Compound & Symmetry & Method & Result \\
\hline
zinc diarsenide (ZnAs$_2$) & C2/c & r²SCAN & cell volume 1087 Å³; number of atoms in the cell 48 \\
MgCdBe4Te6 & P3m1 & GGA-PBEsol & volume of the conventional unit cell (12 atoms) 307.2 Å³ \\
HfZr$_2$Se$_6$ & P$\bar{3}$m1 & rev-vdW-DF2 & unit-cell volume (9 atoms) 225.5 Å³; volume per atom 25.05 Å³ \\
SnGe$_4$Si & P3m1 & r²SCAN & conventional cell volume (6 atoms) 145.4 Å³ \\
Gd2HfO5 & Cmcm & r²SCAN & volume of the unit cell (Z = 4) 512.6 Å³ \\
PtAg$_8$ & I4/mmm & r2SCAN-L & volume of the unit cell (18 atoms) 312.9 Å³ \\
rock-salt scandium monophosphide & Fm$\bar{3}$m & LAK & conventional cell volume (Z = 4) 154.2 Å³ \\
YCoIr4 & Cmmm & PET-OMat-S (machine-learned potential) & unit cell volume (Z = 2) 199.2 Å³ \\
NiAgCu$_2$ & R$\bar{3}$m & GGA-PBEsol & unit cell volume (hexagonal axes) 150.6 Å³; number of atoms in the cell 12 \\
K4SnO4 & P-1 & r²SCAN & unit cell volume (Z = 2) 360.4 Å³; volume per atom 20.02 Å³ \\
RbNaTa$_4$O$_{12}$ & F$\bar{4}$3m & GGA-PBEsol & unit cell volume 1147 Å³; number of formula units Z 4 \\
SiB$_{20}$P$_{20}$ & I4$_1$md & r²SCAN & unit cell volume 1942 Å³; number of formula units Z 4; volume per atom 11.84 Å³ \\
Ga$_6$P$_2$As$_3$Sb & Pmm2 & AM05 & unit cell volume (Z = 1) 277.2 Å³; volume per atom 23.10 Å³ \\
Fe$_7$Pt & I4/mmm & SevenNet-0 (machine-learned potential) & conventional cell volume (16 atoms) 199.3 Å³ \\
disilicon carbide (Si$_2$C) & I$\bar{4}$m2 & r²SCAN & unit cell volume 156.6 Å³; number of atoms in the cell 12 \\
AgOsO$_3$ & C2/m & r²SCAN & cell volume 271.0 Å³; number of formula units Z 4 \\
Cs$_2$PbGeO$_4$ & C2 & SevenNet-0+D3(BJ) (machine-learned potential) & unit-cell volume (16 atoms) 383.5 Å³; volume per atom 23.97 Å³ \\
Nb2CoNi2Si4 & P3m1 & vdW-DF-cx & cell volume V 129.9 Å³; number of atoms in the cell 9 \\
BYF (BaY$_2$F$_8$) & C2/m & r2SCAN+rVV10 & conventional cell volume (22 atoms) 303.6 Å³ \\
Th$_2$AsP & P4/mmm & LDA & cell volume V 89.04 Å³; number of formula units Z 1 \\
CoNiGeSi & Pmc21 & GGA-PBEsol & cell volume (8 atoms) 98.02 Å³ \\
Ir$_4$HgIn$_3$ & P4/mmm & GGA-PBEsol & volume of the unit cell 132.0 Å³; number of atoms in the cell 8 \\
Ba$_3$P$_{14}$ & C2/m & r2SCAN+rVV10 & unit cell volume (Z = 2) 925.1 Å³ \\
ZrInSn & Cmcm & HSE12s & unit-cell volume 270.4 Å³; number of atoms in the cell 12; volume per atom 22.54 Å³ \\
platinum disulphide (PtS$_2$) & P$\bar{3}$m1 & LDA & unit cell volume (3 atoms) 49.35 Å³ \\
Li$_2$AgF$_3$ & P$\bar{3}$m1 & HSE06 & volume of the conventional unit cell 61.09 Å³; number of formula units Z 1; volume per atom 10.18 Å³ \\
ZnGaS2Cl & P2/m & optB88-vdW & volume of the unit cell 105.0 Å³; number of atoms in the cell 5 \\
TiSn$_3$O$_8$ & C222 & rigid-ion Morse (force field) & volume of the unit cell 306.3 Å³; number of formula units Z 2 \\
KMnP3O9 & R3 & r2SCAN+U & cell volume V (hexagonal axes) 659.8 Å³; number of formula units Z 3 \\
TaRu3 & Pm-3m & GGA-PBE & cell volume (4 atoms) 59.18 Å³ \\
NiPd3Ge4 & Pm & GGA-PBE & unit cell volume (8 atoms) 129.0 Å³; volume per atom 16.13 Å³ \\
NbVW$_2$ & Cmmm & MACE-MPA-0 (machine-learned potential) & unit cell volume (Z = 2) 128.1 Å³ \\